DFT results

We ran DFT-r2SCAN on Ba₂Cu₆Ga₁₁ (space group R3̄m) and found that its unit-cell volume (hexagonal axes) is 998.6 Å³, its number of formula units Z is 3 and its volume per atom is 17.52 Å³.

We ran r2SCAN+U on Ba₃Cr₂O₉W (space group P6₃/mmc) and found that its cell volume is 396.6 Å³ and its number of atoms in the cell is 30.

We ran SevenNet-0 (machine-learned potential) on CdHgSeTe (space group R3m) and found that its volume of the conventional unit cell (hexagonal axes) is 401.3 Å³, its number of formula units Z is 3 and its volume per atom is 33.44 Å³.

When TlAs (space group F-43m) is calculated with r2SCAN+rVV10, the unit cell volume (8 atoms) is 241.8 Å³.

When BLi₂Pd₃ (space group P4₃32) is calculated with SCAN, the unit cell volume (24 atoms) is 306.0 Å³.

When BInNP (space group R3m) is calculated with SCAN, the unit cell volume (hexagonal axes) is 165.8 Å³ and the number of atoms in the cell is 12.

When AgCl₄K₂ (space group P4/mmm) is calculated with r2SCAN+rVV10, the unit cell volume is 203.1 Å³ and the number of atoms in the cell is 7.

When AlMgRhTi (space group F4̄3m) is calculated with PET-OMat-S+D3(BJ) (machine-learned potential), the cell volume is 235.9 Å³ and the number of atoms in the cell is 16.

When Cs₂PSbSn₂ (space group P3m1) is calculated with MS2, the unit cell volume is 224.1 Å³ and the number of formula units Z is 1.

We ran r2SCAN+rVV10 on HgSe₂Zn (space group R3m) and found that its cell volume (hexagonal axes) is 306.5 Å³ and its number of atoms in the cell is 12.

We ran DFT-HSE06 on Mg₃Sc (space group P6₃/mmc) and found that its unit-cell volume (Z = 2) is 183.6 Å³.

We ran r2SCAN+rVV10 on CoIr₂Ni (space group I4̄m2) and found that its unit cell volume (Z = 2) is 97.36 Å³.

We ran EAM (force field) on Fe₃PdPt₂ (space group P4/mmm) and found that its volume of the unit cell is 77.92 Å³, its number of atoms in the cell is 6 and its volume per atom is 12.99 Å³.

When Mg₅Rb₂Tl₃ (space group I4/mmm) is calculated with DFT-r2SCAN, the unit cell volume is 618.6 Å³ and the number of formula units Z is 2.

We ran r2SCAN+rVV10 on LaYPTe (space group R3m) and found that its unit cell volume (hexagonal axes) is 339.0 Å³ and its number of formula units Z is 3.

When Ba3Pd2Ag7 (space group R-3m) is calculated with PET-MAD-S 1.6 (machine-learned potential), the unit cell volume (hexagonal axes, 36 atoms) is 828.8 Å³ and the volume per atom is 23.02 Å³.